Simulation summary

r²SCAN predicts that LiTl3Zr3S8 in R-3m has a maximum zirconium nuclear quadrupole resonance (NQR) frequency of 8.65 MHz.
r2SCAN+rVV10 gives elpasolite Cs2NaScBr6 a maximum bromine nuclear quadrupole resonance (NQR) frequency of 46.5 MHz.